Simulation summary

LaIr3Si7 (11-23) (R-3c, rhombohedral), terminated by Si over La and, on the other side, terminated by Si over 2 Si
functional: r2SCAN
average surface energy of the two slab faces: 1.42 J/m²
average isotropic surface stress (positive = tensile): 2.4 N/m

Rh6CuNiAl4 (I4/mmm, tetragonal), ε_biax = +2.4% in the (001) plane, all other strains zero
functional: PBEsol+DMFT
max. long-lived d moment (PM state): 0.828 μ_B
maximum short-time (τ = 0) d-shell moment: 1.161 μ_B

Ra2Mg(BO3)2 (R-3m, rhombohedral)
functional: r2SCAN
shear modulus of elasticity: 29.9 GPa
Young's modulus of elasticity: 80.7 GPa
Poisson's ratio ν: 0.35
mass density: 6.78 g/cm³
bulk modulus −V(∂P/∂V): 78.8 GPa
universal elastic anisotropy index: 4.1

SnGeF6 (Fm-3m, cubic)
functional: r2SCAN
density of states effective mass for electrons: 1.4 m_e
conduction-band effective DOS at 300 K: 4e+19 per cm³
gap to the next-higher conduction band: 2.32 eV
hole effective mass: 1.5 m_e
valence-band density-of-states effective mass: 8.6 m_e
valence-band effective DOS at 300 K: 6.4e+20 per cm³

FeNiZn (I4mm, tetragonal)
functional: r²SCAN with spin–orbit coupling
spin part of the magnetisation: 1.00 T

K2MgZr2S6 (C2/m, monoclinic)
functional: r²SCAN+rVV10
energy above hull (E_hull): 0.0 meV/atom
atomization energy per atom: 4.88 eV per atom
mass density: 2.94 g/cm³

AgAuCl4 (C2/c, monoclinic)
functional: r²SCAN+rVV10
number of 4d electrons per silver atom in filled states: 9.9
barycentre of the filled part of the Ag 4d band referenced to the valence band edge Ev: -1.69 eV
number of 5d electrons per gold atom in filled states: 9.0
barycentre of the filled part of the Au 5d band referenced to the valence band edge Ev: -4.50 eV
number of 3p electrons per chlorine atom in filled states: 5.4
barycentre of the filled part of the Cl 3p band referenced to the valence band edge Ev: -2.91 eV

Mg2Ir5AlSi2 (P4/mbm, tetragonal)
functional: r2SCAN
ρλ product along the least favorable axis: 42.5 ×10⁻¹⁶ Ω m²

TiPd (Pmma, orthorhombic), using the TiAg cell parameters
functional: r2SCAN
lowest optical-branch frequency at the BZ center (negative for an imaginary mode): 64.90 cm-1

Mn2BiSb (P-6m2)
functional: r2SCAN
shear modulus of elasticity: 29 GPa
Young's modulus of elasticity: 73 GPa

CuWxMo1−xO4 (x = 0.5) (P-1, triclinic), disordered solid solution
functional: HSE06
calculated VBM–CBM gap: 3.30 eV

Rh2Pd (0001) (P-3m1, trigonal), 13.2 Å thick film
functional: WC
remark: doubtful: it includes the strain energy of another functional's geometry
E_surf: 2.60 J/m²

Li11TiP5 (Cm, monoclinic)
functional: r2SCAN
E(VB) − E(VB−1): 0.37 eV

ZnCr2F12 (P-1)
functional: r²SCAN+U+rVV10
ratio of bulk modulus to shear modulus: 1.53
compressional wave velocity: 3.75 km/s
transverse speed of sound: 2.22 km/s
mean sound speed: 2.46 km/s
θD: 322 K
κL,min: 0.88 W m-1 K-1

BaSc2S4 (Pnma, orthorhombic)
functional: r2SCAN
mean atoms-in-molecules (AIM) charge on Ba: 1.47 e
mean atoms-in-molecules (AIM) charge on Sc: 1.89 e
mean atoms-in-molecules (AIM) charge on S: -1.31 e

Hf20.4Si9.4Al7.9O43.6N18.7 glass
functional: r²SCAN+rVV10
remark: a learned potential made the glass
ρ: 7.078 g/cm³
Young's modulus of elasticity: 156.812 GPa
avg. CN of cations: 5.262
average nearest-neighbor bond length: 1.995 angstrom
formation energy E_f: -2.798 eV per atom

Sc2Au2In (P4/mbm, tetragonal)
functional: r2SCAN
Sc 3d PDOS at EF (states/eV/Sc atom): 0.68
Au 5d PDOS at EF (states/eV/Au atom): 0.055
In 5s PDOS at EF (states/eV/In atom): 0.027
In 5p PDOS at EF (states/eV/In atom): 0.27

Pd2NiSn (P4/mmm, tetragonal)
functional: PBEsol
C13: 142.6 GPa
C33: 258.8 GPa
C44: 84.58 GPa
direction-averaged Drude plasma frequency: 1.534 eV
free-carrier plasma energy in the ab plane: 1.461 eV
Drude ħω_p (c-axis component): 1.669 eV

FeCo2Ir (P4/mmm, tetragonal)
functional: r2SCAN
number of 3d electrons per iron atom in filled states: 6.6
normalized first moment of the occupied Fe 3d projected density of states about EF: -3.47 eV
number of 3d electrons per cobalt atom in filled states: 7.6
normalized first moment of the occupied Co 3d projected density of states about EF: -3.24 eV
number of 5d electrons per iridium atom in filled states: 8.1
normalized first moment of the occupied Ir 5d projected density of states about EF: -3.74 eV

VPd6Sb (P4/mmm), neutral Sb-on-V antisite, 32-atom cell
functional: PBEsol+DMFT
max. long-lived d moment (PM state): 2.228 μ_B
maximum short-time (τ = 0) d-shell moment: 2.685 μ_B

Ru5NiAl6 (P4/mmm, tetragonal), iron substitutional on ruthenium (FeRu) (site 3 of 3), substituted fraction x = 1/20
functional: r2SCAN
density of states within about 0.4 eV of the Fermi energy: 0.571 states/eV per atom
spin polarisation in the vicinity of the Fermi level: -4.03 %
maximum local spin moment: 2.788 μ_B

LaHBr2 (P63/mmc, hexagonal), electron carriers
functional: r²SCAN with spin–orbit coupling
remark: The electrons are so heavy that they may hop rather than move in bands, which the calculation assumes
largest ratio of power factor to scattering time at 300 K: 6.7 ×10¹⁰ W/(m K² s)
largest ratio of power factor to scattering time at 600 K: 6.1 ×10¹⁰ W/(m K² s)
largest ratio of power factor to scattering time at 900 K: 5.6 ×10¹⁰ W/(m K² s)

Rb3HoTm2O6 (C2/m, monoclinic)
functional: HSE06
remark: 4f levels left out
calculated direct band gap: 5.24 eV

Fe2Co3Ni (Cmmm, orthorhombic)
functional: r2SCAN
d ln M/d ln V: 0.47
bulk modulus −V(∂P/∂V): 200 GPa